{"compound": "La2MgTiO6", "space_group": "P21/c", "method": "RPBE", "volume of the unit cell [Å³]": 257.4, "number of atoms in the cell": 20}
{"compound": "Ti4TaRu3Al2", "space_group": "P4mm", "method": "DFT-PBEsol", "volume of the unit cell (10 atoms) [Å³]": 150.4}
{"compound": "SrCu2BiF8", "space_group": "P-1", "method": "SevenNet-l3i5 (machine-learned potential)", "volume of the unit cell (12 atoms) [Å³]": 179.2}
{"compound": "Ta5GeB2", "space_group": "No. 140", "method": "DFT (r2SCAN)", "volume of the unit cell [Å³]": 452.8, "number of formula units Z": 4, "volume per atom [Å³]": 14.15}
{"compound": "KTl2Ag3S3", "space_group": "P63/mmc", "method": "r2SCAN+rVV10", "volume of the unit cell (Z = 2) [Å³]": 426.8}
{"compound": "PtAu intermetallic", "space_group": "No. 123", "method": "DFT (r2SCAN)", "volume of the unit cell (Z = 1) [Å³]": 32.68}
{"compound": "CsLi2Cl2I", "space_group": "P21/m", "method": "vdW-DF-cx", "volume of the unit cell (12 atoms) [Å³]": 366.1, "volume per atom [Å³]": 30.51}
{"compound": "BaSb (barium antimonide)", "space_group": "No. 194", "method": "vdW-DF-cx", "volume of the unit cell (Z = 2) [Å³]": 168.8, "volume per atom [Å³]": 42.19}